Crystal  Space group  Case  Functional  Result
NpTl3Li2Se6  C2/m  -  r²SCAN+rVV10  magnitude of the Np spin magnetic moment with spin-orbit coupling 2.34 μB
Ag2B2TeS2Se  C2  +3.6% biaxial strain in the (001) plane  r2SCAN  softest optical mode frequency at q = 0 (negative if unstable) 26.87 cm-1; average electronic part of the relative permittivity 8.198; direction-averaged n(0) 2.863
TiCuAu3  Cm  -  r²SCAN, from the Fermi surface  mean plasma frequency 2.73 eV
TlPd4Sb2As  Imm2  -  r2SCAN  R(450 nm) 52 %; R(550 nm) 62 %; R(633 nm) 66 %; R(650 nm) 66 %